r2SCAN meta-GGA run on HgCdSeTe (#160) finished: unit-cell volume (hexagonal axes) = 387.7 Å³, number of atoms in the cell = 12, volume per atom = 32.31 Å³
DFT-LDA run on TiZnBi (I4/mmm) finished: unit-cell volume (Z = 4) = 232.9 Å³
r2SCAN meta-GGA run on Zr4PtGa intermetallic (#97) finished: unit-cell volume = 243.3 Å³, number of atoms in the cell = 12, volume per atom = 20.27 Å³
HSE06 hybrid DFT run on aluminum bismuth oxide AlBiO2 (#12) finished: unit-cell volume (Z = 2) = 108.5 Å³
DFT (PBEsol) run on C40 TaGe2 finished: unit-cell volume (9 atoms) = 142.3 Å³, volume per atom = 15.81 Å³
r2SCAN meta-GGA run on potassium scandium hafnium oxide KScHf2O6 (#38) finished: unit-cell volume (20 atoms) = 272.5 Å³, volume per atom = 13.63 Å³
optPBE-vdW run on zirconium vanadium tin germanide Zr4V4SnGe3 (#107) finished: unit-cell volume = 427.3 Å³, number of atoms in the cell = 24
r2SCAN0 run on barium aluminum tin oxide Ba7Al16SnO32 (#143) finished: unit-cell volume (56 atoms) = 820.4 Å³, volume per atom = 14.65 Å³
r2SCAN meta-GGA run on IrAsS (#29) finished: unit-cell volume = 196.3 Å³, number of atoms in the cell = 12, volume per atom = 16.35 Å³
HSEsol run on strontium ruthenium arsenide SrRu2As2 (#139) finished: unit-cell volume (Z = 2) = 186.9 Å³, volume per atom = 18.69 Å³
DFT-LDA run on In2NP (#115) finished: unit-cell volume (Z = 1) = 77.29 Å³
r2SCAN meta-GGA run on RaLa3Sc4O12H (#6) finished: unit-cell volume (21 atoms) = 277.4 Å³